With DFT (PBEsol), we obtain for V4CrFe in P4/mmm a near-Fermi-level density of states (DOS, window half-width ≈ 0.2 eV) of 0.672 states/eV per atom.
With DFT (r2SCAN), we obtain for La3AuZn in Cmcm an occupation n_3d per Zn atom of 9.9 and an occupied Zn 3d band centre relative to EF of -7.30 eV.